1. Bi2Br2OsSb2 in I4/m: PBE crystal density 6.80 g/cm3, decomposition energy (negative if stable) 66 meV/atom, atomization energy per atom 3.32 eV/atom
2. ZrBiH in P-6m2: r2SCAN+rVV10 crystal density 9.71 g/cm3, atomization energy per atom 4.17 eV/atom
3. DyTl in Pm-3m: r2SCAN crystal density 11.39 g/cm3, decomposition energy (negative if stable) 21 meV/atom, N(EF) 0.68 per eV per atom
4. RbLi2Br3 in Cmc21: r2SCAN crystal density 2.99 g/cm3, decomposition energy (negative if stable) 19 meV/atom, atomization energy per atom 3.13 eV/atom
5. Cl4PtRb2 in P4/mmm: r2SCAN+rVV10 crystal density 3.87 g/cm3, decomposition energy (negative if stable) 28 meV/atom, atomization energy per atom 3.49 eV/atom
6. ScSeTeY in R3m: r2SCAN crystal density 5.71 g/cm3, decomposition energy (negative if stable) 54 meV/atom, atomization energy per atom 4.90 eV/atom, N(EF) 0.46 per eV per atom
7. Ga2S4Sr in Cccm: r2SCAN crystal density 3.53 g/cm3, decomposition energy (negative if stable) 14 meV/atom, atomization energy per atom 4.12 eV/atom
8. As2F12Hg3 in C2/m: r2SCAN+D4 crystal density 5.87 g/cm3, decomposition energy (negative if stable) 8 meV/atom
9. filled skutterudite As12BaIr4: r2SCAN crystal density 9.28 g/cm3, decomposition energy (negative if stable) 71 meV/atom, atomization energy per atom 4.36 eV/atom, N(EF) 0.56 per eV per atom
10. NaNbS3 in R-3: r2SCAN+rVV10 crystal density 3.16 g/cm3, decomposition energy (negative if stable) 51 meV/atom, atomization energy per atom 4.59 eV/atom
11. Ga3Th2 in Cmcm: PBE crystal density 9.37 g/cm3, decomposition energy (negative if stable) 2 meV/atom, atomization energy per atom 4.68 eV/atom, N(EF) 0.57 per eV per atom
12. NaSrFeIrO6 in R3: r2SCAN+U crystal density 5.81 g/cm3, decomposition energy (negative if stable) 48 meV/atom
13. As2Si2Zn in P222_1: r2SCAN crystal density 4.09 g/cm3, atomization energy per atom 3.41 eV/atom
14. rock-salt BaSe in Fm-3m, -0.5% biaxial strain in the (001) plane: PBEsol crystal density 5.138 g/cm3, mean nearest-neighbour distance 3.263 Å, minimum first-shell coordination distance d_min of Se 3.263 Å, longest Se bond length in the first coordination shell 3.284 Å, lattice strain Δd/d0 of the (001) planes 0.147 %; vs lab value: unstrained BaSe (B1, Fm-3m): density = 5.02 g/cm³
15. F6In3Ta in P-1: r2SCAN crystal density 5.51 g/cm3, decomposition energy (negative if stable) 27 meV/atom, atomization energy per atom 4.52 eV/atom, N(EF) 0.07 per eV per atom
16. Na2Nb4O11 in P1: r2SCAN crystal density 4.75 g/cm3, decomposition energy (negative if stable) 28 meV/atom, atomization energy per atom 6.27 eV/atom; vs lab value: Na2Nb4O11 (C2/c): density = 4.82 g/cm³ (X-ray density)
17. O2Ta in P2_1/c: r2SCAN+rVV10 crystal density 10.18 g/cm3, decomposition energy (negative if stable) 39 meV/atom, atomization energy per atom 7.58 eV/atom; vs lab value: O2Ta (tetragonal, P42/mnm): density = 10 g/cm³ (298 K)
18. KO3Pd2 in R-3m: r2SCAN+rVV10 crystal density 5.08 g/cm3, decomposition energy (negative if stable) -26 meV/atom, atomization energy per atom 3.99 eV/atom
19. CoIr5LiU in P4/mmm: PBE crystal density 18.00 g/cm3, decomposition energy (negative if stable) 67 meV/atom, atomization energy per atom 6.52 eV/atom, N(EF) 0.93 per eV per atom
20. B6Pu in Pm-3m: r2SCAN crystal density 7.37 g/cm3, decomposition energy (negative if stable) -57 meV/atom, atomization energy per atom 6.28 eV/atom, N(EF) 0.36 per eV per atom; vs lab value: density = 7.25 g/cm³ (approximate)
21. AgBS2 in I-42d: PBE crystal density 4.64 g/cm3, decomposition energy (negative if stable) 64 meV/atom, atomization energy per atom 3.96 eV/atom
22. rhombohedral La2MnNiO6: r2SCAN+U crystal density 6.95 g/cm3
23. LaO4Os in Cmc2_1: r2SCAN crystal density 8.32 g/cm3, decomposition energy (negative if stable) -2 meV/atom, atomization energy per atom 6.20 eV/atom
24. PbSb2Te4 in R-3m: r2SCAN+rVV10 crystal density 6.87 g/cm3, decomposition energy (negative if stable) 7 meV/atom, atomization energy per atom 2.90 eV/atom
25. half-Heusler PdSbTb: PBE crystal density 8.87 g/cm3, decomposition energy (negative if stable) -147 meV/atom
26. Cl12Cs2Hg5 in C2/m: r2SCAN+rVV10 crystal density 5.09 g/cm3, decomposition energy (negative if stable) 9 meV/atom, atomization energy per atom 2.29 eV/atom
27. Cl3W in P6_3/mcm: r2SCAN+U crystal density 4.35 g/cm3
28. AlF3 in P6/mmm: r2SCAN+rVV10 crystal density 2.79 g/cm3, decomposition energy (negative if stable) 22 meV/atom, atomization energy per atom 5.49 eV/atom; vs lab value: AlF3 (R-3c): density = 3.197 g/cm³ (293 K), cohesive energy = 2067.5 kJ/mol (298.15 K, enthalpy of atomisation at 298 K)
29. Ac2Ni2Hg in Cmmm: r2SCAN+rVV10 crystal density 10.42 g/cm3, decomposition energy (negative if stable) -12 meV/atom, atomization energy per atom 4.01 eV/atom, N(EF) 0.74 per eV per atom
30. Gd2Os2O11 in I4/mmm: r2SCAN crystal density 6.52 g/cm3, decomposition energy (negative if stable) 200 meV/atom, atomization energy per atom 5.43 eV/atom
31. B4Cr5Mn in P4/m: PBE crystal density 6.68 g/cm3, decomposition energy (negative if stable) 7 meV/atom, atomization energy per atom 5.39 eV/atom, N(EF) 0.68 per eV per atom
32. Ba2KOSb in Cmcm: r2SCAN+rVV10 crystal density 4.89 g/cm3, decomposition energy (negative if stable) -5 meV/atom, atomization energy per atom 3.96 eV/atom